Simulation summary

Rh2CrGa in I4/mmm, No. 139 by r2SCAN → shear modulus 90.2 GPa, Young's modulus 236 GPa, Poisson ratio 0.31, density 10 g/cm³, hydrostatic bulk modulus 207 GPa, universal anisotropy index 1.8
ScRu2Si2 in I4/mmm by r2SCAN → shear modulus 72.1 GPa, Young's modulus 190 GPa, Poisson ratio 0.32, density 6.43 g/cm³, hydrostatic bulk modulus 174 GPa, universal anisotropy index 0.51
HfP in R3m by r2SCAN → shear modulus 90.0 GPa, Young's modulus 225 GPa, Poisson ratio 0.25, density 9.67 g/cm³, hydrostatic bulk modulus 150 GPa, universal anisotropy index 0.43 [experimental value: HfP (hexagonal, P63/mmc): density = 9.78 g/cm³ (theoretical density)]
C12H10Cl2N4Zn in C2/c, No. 15 by r²SCAN+rVV10 → shear modulus 4.4 GPa, Young's modulus 12.1 GPa, Poisson ratio 0.39, density 1.76 g/cm³, hydrostatic bulk modulus 16.9 GPa, universal anisotropy index 3.7
PbTaSe2 in P-6m2, No. 187 by r2SCAN → shear modulus 24.0 GPa, Young's modulus 64.1 GPa, Poisson ratio 0.34, density 9.25 g/cm³, hydrostatic bulk modulus 65.5 GPa, universal anisotropy index 8.1
Fr5SbTe4 in P1, No. 1 by r²SCAN+D4 → shear modulus 3 GPa, Young's modulus 7 GPa
Hg3BeTe4 in P-43m by r2SCAN → shear modulus 18 GPa, Young's modulus 47 GPa
Pt5Cu6 in P1, No. 1 by r2SCAN → shear modulus 60 GPa, Young's modulus 164 GPa
C10H12N2O4S in P-1 by r²SCAN+rVV10 → shear modulus 6.5 GPa, Young's modulus 16.9 GPa, Poisson ratio 0.30, density 1.58 g/cm³, hydrostatic bulk modulus 12.7 GPa, universal anisotropy index 5.9
LaCu2In2 in C2/m, No. 12 by r²SCAN+rVV10 → shear modulus 23 GPa, Young's modulus 62 GPa
Sr2PdTeO6 in C2/m, No. 12 by r2SCAN → shear modulus 43.6 GPa, Young's modulus 117 GPa, Poisson ratio 0.34, density 6.07 g/cm³, hydrostatic bulk modulus 114 GPa, universal anisotropy index 2.6
Lu2Sc2Ag3Al in P-4m2, No. 115 by PBEsol → shear modulus 33 GPa, Young's modulus 87 GPa
Mo3MnB4 in Pmm2, No. 25 by r2SCAN → shear modulus 202 GPa, Young's modulus 491 GPa
Cu2CrO5 in C2/m, No. 12 by r²SCAN+U → shear modulus 25 GPa, Young's modulus 68 GPa
SmRh2Si2 in I4/mmm, No. 139 by r2SCAN → shear modulus 95.7 GPa, Young's modulus 239 GPa, Poisson ratio 0.25, density 8.24 g/cm³, hydrostatic bulk modulus 158 GPa, universal anisotropy index 0.27
barium zincate in Cmcm, No. 63 by r2SCAN → shear modulus 48.8 GPa, Young's modulus 126 GPa, Poisson ratio 0.29, density 6.29 g/cm³, hydrostatic bulk modulus 100 GPa, universal anisotropy index 0.23